Simulation summary

trigonal Ga6Al2P7As (P3m1, trigonal) by PBEsol => volume of the unit cell 327.8 Å³, number of formula units Z 1
tetragonal lithium scandate (I41/amd, tetragonal) by SCAN+rVV10 => volume of the unit cell (Z = 4) 160.6 Å³, volume per atom 10.03 Å³
rhombohedral PbGeAs2 (R3m, rhombohedral) by PBE+D3(BJ) => volume of the unit cell (hexagonal axes, Z = 3) 357.5 Å³
orthorhombic Pt2TiO6 (Pbcn, orthorhombic) by r2SCAN => volume of the unit cell (Z = 4) 381.6 Å³
SnGe2O6 (P42/mnm) by r²SCAN+rVV10 => volume of the unit cell (Z = 2) 182.3 Å³
Ta8Sb (I4/mmm) by r2SCAN => volume of the unit cell 331.2 Å³, number of atoms in the cell 18, volume per atom 18.40 Å³
orthorhombic Hf3In (Fmmm, orthorhombic) by r2SCAN => volume of the unit cell 348.5 Å³, number of atoms in the cell 16
hexagonal OsBC (P63mc, hexagonal) by PET-OMat-S (machine-learned potential) => volume of the unit cell 52.80 Å³, number of formula units Z 2
Sr2TaSnO6 (Fm-3m) by PBE => volume of the unit cell 589.8 Å³, number of atoms in the cell 40, volume per atom 14.74 Å³
monoclinic MgGa2Se2Te2 (C2, monoclinic) by LDA => volume of the unit cell 381.6 Å³, number of formula units Z 2, volume per atom 27.26 Å³
tetragonal HfNi4B4 (P42/nmc, tetragonal) by PBE => volume of the unit cell 171.2 Å³, number of formula units Z 2
monoclinic ordered OsAl1.5Ga0.5 (C2, monoclinic) by vdW-DF3-opt1 => volume of the unit cell (12 atoms) 168.3 Å³, volume per atom 14.02 Å³
PtS (P42/mmc) by r²SCAN+rVV10 => volume of the unit cell (4 atoms) 73.80 Å³, volume per atom 18.45 Å³
rhombohedral NaNdSe2 (R-3m, rhombohedral) by r2SCAN => volume of the unit cell (hexagonal axes, Z = 3) 327.2 Å³
orthorhombic CGe2Si5 (Pmm2, orthorhombic) by MACE-MPA-0 (machine-learned potential) => volume of the unit cell 144.9 Å³, number of atoms in the cell 8
rhombohedral Ni2AgSn4 (R-3m, rhombohedral) by r2SCAN => volume of the unit cell (hexagonal axes) 416.6 Å³, number of formula units Z 3